First-principles data

1. titanium selenide TiSe2 in R3m: LDA (VWN) density of states within about 0.2 eV of the Fermi level 0.653 states/eV per atom, mean Fermi velocity 1.801 10⁵ m/s
2. rubidium sodium platinum fluoride RbNaPtF6 in P312: r2SCAN + spin-orbit coupling valence split off energy 0.69 eV, valence spin splitting 10 meV, conduction spin splitting 26 meV